DFT results

Calculations on Sc$_3$AlN$_2$ (#194) with r²SCAN yield a total moment μ$_{tot}$ of 0.00 μB per formula unit.
Calculations on Sr$_2$Ni$_5$Cu$_{12}$ (#166) with r²SCAN yield a total moment μ$_{tot}$ of 1.03 μB per formula unit.